DFT results

When NaSbO<sub>2</sub>F<sub>2</sub> (P2<sub>1</sub>/c) is calculated with r2SCAN, the mean Bader charge on sodium atoms is 0.91 e, the mean Bader charge on antimony atoms is 3.21 e, the mean Bader charge on oxygen atoms is -1.28 e and the mean Bader charge on fluorine atoms is -0.78 e. We ran r2SCAN+U on MnV<sub>2</sub>TeO<sub>7</sub> (P-1) and found that its mean Bader charge on manganese atoms is 1.64 e, its mean Bader charge on vanadium atoms is 2.15 e, its mean Bader charge on tellurium atoms is 2.38 e and its mean Bader charge on oxygen atoms is -1.19 e. We ran r2SCAN on Mg2Pd6Te (P-62m) and found that its mean Bader charge on magnesium atoms is 1.59 e, its mean Bader charge on palladium atoms is -0.58 e and its mean Bader charge on tellurium atoms is 0.30 e. We ran r2SCAN on LaMg<sub>4</sub>Zn<sub>2</sub> intermetallic (P4<sub>2</sub>/mnm) and found that its mean Bader charge on lanthanum atoms is 1.33 e, its mean Bader charge on magnesium atoms is 1.13 e and its mean Bader charge on zinc atoms is -2.87 e. We ran r2SCAN on HfTi<sub>2</sub>Mn<sub>9</sub> intermetallic (C2/m) and found that its mean Bader charge on hafnium atoms is 1.43 e, its mean Bader charge on titanium atoms is 1.22 e and its mean Bader charge on manganese atoms is -0.43 e. When La2RhIn (Cmcm) is calculated with r2SCAN, the mean Bader charge on lanthanum atoms is 1.26 e, the mean Bader charge on rhodium atoms is -1.68 e and the mean Bader charge on indium atoms is -0.84 e. We ran r2SCAN on RhPd3Pt2 (P4/mmm) and found that its mean Bader charge on rhodium atoms is 0.10 e, its mean Bader charge on palladium atoms is 0.07 e and its mean Bader charge on platinum atoms is -0.15 e. We ran r2SCAN+rVV10 on cobalt ruthenium tantalum selenide (Co<sub>2</sub>RuTa<sub>4</sub>Se<sub>12</sub>) (C2/m) and found that its mean Bader charge on cobalt atoms is 0.24 e, its mean Bader charge on ruthenium atoms is 0.28 e, its mean Bader charge on tantalum atoms is 1.72 e and its mean Bader charge on selenium atoms is -0.64 e. We ran r2SCAN+rVV10 on cesium uranium plutonium selenide (Cs<sub>3</sub>UPu<sub>2</sub>Se<sub>6</sub>) (C2/m) and found that its mean Bader charge on cesium atoms is 0.77 e, its mean Bader charge on uranium atoms is 1.89 e, its mean Bader charge on plutonium atoms is 1.71 e and its mean Bader charge on selenium atoms is -1.27 e. We ran r2SCAN+rVV10 on Eu<sub>3</sub>As<sub>2</sub>S<sub>8</sub> (R-3c) and found that its mean Bader charge on europium atoms is 1.58 e, its mean Bader charge on arsenic atoms is 1.13 e and its mean Bader charge on sulfur atoms is -0.88 e. We ran r2SCAN+rVV10 on La<sub>3</sub>Sb<sub>2</sub>O (Pnma) and found that its mean Bader charge on lanthanum atoms is 1.62 e, its mean Bader charge on antimony atoms is -1.75 e and its mean Bader charge on oxygen atoms is -1.38 e. We ran r2SCAN+rVV10 on C<sub>12</sub>H<sub>13</sub>CuN<sub>3</sub>O<sub>8</sub> (P-1) and found that its mean Bader charge on nitrogen atoms is -0.42 e, its mean Bader charge on hydrogen atoms is 0.30 e, its mean Bader charge on copper atoms is 1.25 e, its mean Bader charge on carbon atoms is 0.38 e and its mean Bader charge on oxygen atoms is -1.06 e.